DFT results

r²SCAN+rVV10 predicts that a FePt(001) [P4/mmm]/AlAs(110) [F-43m] junction has a shortest distance across of 2.38 Å and an interface dipole of -0.0417 eV.
r²SCAN+rVV10 predicts that a Fe(110) [Im-3m]/AgAlTe2(110) [I-42d] junction has a shortest distance across of 2.38 Å and an interface dipole of 0.46 eV.